Compound  Theory  Remark  Result
SiAlON glass (21.4 at.% Si, 19 at.% Al, 36.4 at.% O and 23.3 at.% N)  r²SCAN+rVV10  a learned potential made the glass  average Born effective charge of Al 2.78 e; average Born effective charge of N -2.21 e; average Born effective charge of O -1.92 e; average Born effective charge of Si 3.17 e
tin aluminum indium oxide glass (Al/(Sn+Al+In) = 0.17, In/(Sn+Al+In) = 0.08)  r²SCAN+rVV10  a learned potential made the glass  average Born effective charge of Al 2.97 e; average Born effective charge of In 3.42 e; average Born effective charge of O -2.04 e; average Born effective charge of Sn 4.06 e
tantalum aluminum hafnium oxide glass (Al/(Ta+Al+Hf) = 0.27, Hf/(Ta+Al+Hf) = 0.25)  r²SCAN+rVV10  a learned potential made the glass  average Born effective charge of Al 3.15 e; average Born effective charge of Hf 5.02 e; average Born effective charge of O -2.30 e; average Born effective charge of Ta 5.71 e
zinc zirconium indium oxide glass (Zr/(Zn+Zr+In) = 0.3, In/(Zn+Zr+In) = 0.28)  r²SCAN+rVV10  a learned potential made the glass  average Born effective charge of In 3.31 e; average Born effective charge of O -2.32 e; average Born effective charge of Zn 2.15 e; average Born effective charge of Zr 4.98 e
tantalum magnesium oxide glass (Mg/(Ta+Mg) = 0.36)  r²SCAN+rVV10  a learned potential made the glass  average Born effective charge of Mg 2.30 e; average Born effective charge of O -2.29 e; average Born effective charge of Ta 5.75 e
silicon hafnium aluminum oxide glass (Hf/(Si+Hf+Al) = 0.37, Al/(Si+Hf+Al) = 0.24)  r²SCAN+rVV10  a learned potential made the glass  average Born effective charge of Al 2.89 e; average Born effective charge of Hf 4.54 e; average Born effective charge of O -1.96 e; average Born effective charge of Si 3.39 e
amorphous GeSe2  r²SCAN+rVV10  a learned potential made the glass  average Born effective charge of Ge 2.36 e; average Born effective charge of Se -1.18 e
AlHfON glass (21.4 at.% Al, 16.8 at.% Hf, 53.7 at.% O and 8 at.% N)  r²SCAN+rVV10  a learned potential made the glass  average Born effective charge of Al 2.90 e; average Born effective charge of Hf 4.67 e; average Born effective charge of N -2.67 e; average Born effective charge of O -2.23 e
silicon aluminum oxide glass (Al/(Si+Al) = 0.4)  r²SCAN+rVV10  a learned potential made the glass  average Born effective charge of Al 2.66 e; average Born effective charge of O -1.64 e; average Born effective charge of Si 3.14 e
tin indium tungsten oxide glass (Sn$_{0.8}$In$_{0.12}$W$_{0.08}$O$_{2.02}$)  r²SCAN+rVV10  a learned potential made the glass  average Born effective charge of In 3.52 e; average Born effective charge of O -2.08 e; average Born effective charge of Sn 4.17 e; average Born effective charge of W 5.70 e
amorphous N40Si30B15H15 at 2.541 g/cm³  r²SCAN+rVV10  a learned potential made the glass  average Born effective charge of B 1.84 e; average Born effective charge of H -0.45 e; average Born effective charge of N -2.49 e; average Born effective charge of Si 2.62 e
Sn-Si-O glass (cation ratio Sn:Si = 70:30)  r²SCAN+rVV10  a learned potential made the glass  average Born effective charge of O -1.92 e; average Born effective charge of Si 3.42 e; average Born effective charge of Sn 4.02 e
ITZO glass (Zn:Sn:In = 38:33:29)  r²SCAN+rVV10  a learned potential made the glass  average Born effective charge of In 3.31 e; average Born effective charge of O -2.10 e; average Born effective charge of Sn 3.98 e; average Born effective charge of Zn 2.19 e
Te-Ge-Se-Si glass (28 at.% Ge, 22 at.% Se and 20 at.% Si, balance Te)  r²SCAN+rVV10  a learned potential made the glass  average Born effective charge of Ge 1.53 e; average Born effective charge of Se -1.67 e; average Born effective charge of Si 1.72 e; average Born effective charge of Te -1.36 e
amorphous Si57H43 at 1.706 g/cm³  r²SCAN+rVV10  a learned potential made the glass  average Born effective charge of H -0.52 e; average Born effective charge of Si 0.39 e
Se-Ge-S glass (28 at.% Ge and 23 at.% S, balance Se)  r²SCAN+rVV10  a learned potential made the glass  average Born effective charge of Ge 2.41 e; average Born effective charge of S -1.31 e; average Born effective charge of Se -0.76 e
La-Y-Al-O glass (cation ratio La:Y:Al = 54:24:22)  r²SCAN+rVV10  a learned potential made the glass  average Born effective charge of Al 2.66 e; average Born effective charge of La 4.02 e; average Born effective charge of O -2.42 e; average Born effective charge of Y 3.67 e
tantalum gallium niobium oxide glass (Ga/(Ta+Ga+Nb) = 0.35, Nb/(Ta+Ga+Nb) = 0.13)  r²SCAN+rVV10  a learned potential made the glass  average Born effective charge of Ga 3.32 e; average Born effective charge of Nb 5.80 e; average Born effective charge of O -2.29 e; average Born effective charge of Ta 5.77 e
amorphous Ge19Sb17Se64  r²SCAN+rVV10  a learned potential made the glass  average Born effective charge of Ge 2.47 e; average Born effective charge of Sb 2.58 e; average Born effective charge of Se -1.42 e
IZO glass (In:Zn = 94:6)  r²SCAN+rVV10  a learned potential made the glass  average Born effective charge of In 3.25 e; average Born effective charge of O -2.16 e; average Born effective charge of Zn 2.16 e
hafnium zirconium tantalum aluminum oxide glass (Zr/(Hf+Zr+Ta+Al) = 0.24, Ta/(Hf+Zr+Ta+Al) = 0.15, Al/(Hf+Zr+Ta+Al) = 0.09)  r²SCAN+rVV10  a learned potential made the glass  average Born effective charge of Al 3.15 e; average Born effective charge of Hf 5.10 e; average Born effective charge of O -2.48 e; average Born effective charge of Ta 5.89 e; average Born effective charge of Zr 5.12 e
ZTO glass (Sn:Zn = 64:36)  r²SCAN+rVV10  a learned potential made the glass  average Born effective charge of O -2.06 e; average Born effective charge of Sn 4.05 e; average Born effective charge of Zn 2.22 e
silicon aluminum boron oxide glass (Si$_{0.81}$Al$_{0.12}$B$_{0.07}$O$_{1.905}$)  r²SCAN+rVV10  a learned potential made the glass; the cells have voids  average Born effective charge of Al 2.59 e; average Born effective charge of B 2.17 e; average Born effective charge of O -1.60 e; average Born effective charge of Si 3.18 e
silicon boron zirconium oxide glass (B/(Si+B+Zr) = 0.41, Zr/(Si+B+Zr) = 0.09)  r²SCAN+rVV10  a learned potential made the glass  average Born effective charge of B 2.26 e; average Born effective charge of O -1.65 e; average Born effective charge of Si 3.32 e; average Born effective charge of Zr 4.16 e
amorphous Al57Zn37Si6 oxide  r²SCAN+rVV10  a learned potential made the glass  average Born effective charge of Al 2.72 e; average Born effective charge of O -1.86 e; average Born effective charge of Si 3.18 e; average Born effective charge of Zn 2.06 e
ITZO glass (Sn:In:Zn = 74:15:11)  r²SCAN+rVV10  a learned potential made the glass  average Born effective charge of In 3.37 e; average Born effective charge of O -2.09 e; average Born effective charge of Sn 4.10 e; average Born effective charge of Zn 2.29 e
tantalum titanium oxide glass (Ta$_{0.91}$Ti$_{0.09}$O$_{2.455}$)  r²SCAN+rVV10  a learned potential made the glass  average Born effective charge of O -2.55 e; average Born effective charge of Ta 6.35 e; average Born effective charge of Ti 5.22 e
Se-Te-Ge glass (26 at.% Te and 24 at.% Ge, balance Se)  r²SCAN+rVV10  a learned potential made the glass  average Born effective charge of Ge 2.40 e; average Born effective charge of Se -1.21 e; average Born effective charge of Te 0.11 e
silicon potassium oxide glass (Si$_{0.88}$K$_{0.12}$O$_{1.82}$)  r²SCAN+rVV10  a learned potential made the glass; the cells have voids  average Born effective charge of K 1.17 e; average Born effective charge of O -1.60 e; average Born effective charge of Si 3.14 e
zirconium yttrium oxide glass (Zr$_{0.91}$Y$_{0.09}$O$_{1.955}$)  r²SCAN+rVV10  a learned potential made the glass  average Born effective charge of O -2.59 e; average Born effective charge of Y 3.99 e; average Born effective charge of Zr 5.17 e